First-principles data

1. Y2Co2Te (P-6m2): HSEsol (remark: doubtful) cell volume 109.6 Å³, number of atoms in the cell 5
2. MoReCl7 (C2/m): r2SCAN+rVV10 cell volume (Z = 4) 856.1 Å³
3. In2HfBr6 (Fm-3m): r2SCAN+rVV10 cell volume (36 atoms) 1126 Å³
4. PdFe (Pm-3m): MACE-MPA-0 (machine-learned potential) (remark: not the ground state) cell volume (2 atoms) 28.70 Å³, volume per atom 14.35 Å³
5. Y2CoPa4O14 (C2/m): r2SCAN+U cell volume (Z = 2) 530.5 Å³
6. Zr2AlC (R3m): r2SCAN+SOC cell volume (hexagonal axes, 12 atoms) 208.7 Å³, volume per atom 17.39 Å³
7. Mg2InPO2 (I4/mmm): PBEsol cell volume 172.9 Å³, number of formula units Z 2, volume per atom 14.41 Å³
8. Ag4Br (Cmcm): rev-vdW-DF2 cell volume (Z = 4) 415.8 Å³, volume per atom 20.79 Å³
9. CsPrHgSe3 (Cmcm): r2SCAN+rVV10 cell volume (24 atoms) 780.0 Å³
10. MgSn2Bi2 (Cmc21): r2SCAN (remark: doubtful: it relaxed to a cell whose proportions differ from the given one's by over 8%) cell volume (Z = 4) 608.9 Å³, volume per atom 30.45 Å³
11. Mg2Hf2SbAs (Cmcm): PBEsol cell volume 507.0 Å³, number of formula units Z 4, volume per atom 21.12 Å³
12. Dy6Eu4Si17 (Imm2): PBE+U cell volume (Z = 2) 1139 Å³
13. K2CuIrH6 (P-3m1): MACE-MPA-0+D3(BJ) (machine-learned potential) cell volume (10 atoms) 132.3 Å³, volume per atom 13.23 Å³
14. SnGeSe2 (Cm): r2SCAN cell volume 207.9 Å³, number of formula units Z 2, volume per atom 25.99 Å³
15. Te (tellurium) (P3121): PBEsol cell volume 95.19 Å³, number of atoms in the cell 3
16. ScW5 (C2/m): HSE06 cell volume (12 atoms) 196.9 Å³, volume per atom 16.41 Å³
17. NaO (P63/mmc): r2SCAN cell volume 97.58 Å³, number of atoms in the cell 8, volume per atom 12.20 Å³
18. MgHfPd2 (Fm-3m): optB88-vdW cell volume (16 atoms) 276.3 Å³, volume per atom 17.27 Å³
19. Ti3NbAl2C2 (P3m1): PET-OMat-S (machine-learned potential) cell volume (8 atoms) 113.6 Å³, volume per atom 14.20 Å³
20. NiCuH (P4/nmm): r2SCAN cell volume 47.94 Å³, number of formula units Z 2, volume per atom 7.990 Å³
21. Fr3KTe2O8 (P-3m1): r2SCAN cell volume (Z = 1) 327.3 Å³
22. Ba2PbO3 (Cm): r2SCAN+rVV10 cell volume 241.1 Å³, number of formula units Z 2
23. Bi2Ge3O9 (P63/m): r2SCAN cell volume 420.6 Å³, number of formula units Z 2
24. CsRbH4N2 (Pm): optPBE-vdW cell volume 136.6 Å³, number of formula units Z 1
25. CaPtGeSi2 (I4mm): MS2 cell volume (Z = 2) 181.8 Å³, volume per atom 18.18 Å³
26. FrCr3Se3 (P63/m): r2SCAN cell volume 377.0 Å³, number of formula units Z 2
27. Li4ICl3 (Pm-3m): r2SCAN+rVV10 cell volume 154.8 Å³, number of formula units Z 1, volume per atom 19.35 Å³
28. epsilon-gallium selenide: PET-MAD-S 1.6+D3(BJ) (machine-learned potential) cell volume 195.0 Å³, number of atoms in the cell 8
29. CFN (I4mm): r2SCAN+D3(BJ) (remark: doubtful) cell volume 95.68 Å³, number of formula units Z 2
30. GaSb (gallium antimonide): revPBE cell volume 251.2 Å³, number of formula units Z 4
31. YCuS2 (P2/m): PBEsol cell volume 157.1 Å³, number of atoms in the cell 8
32. NiCu2Al (P2/m): PET-OMAD-S (machine-learned potential) cell volume (4 atoms) 46.63 Å³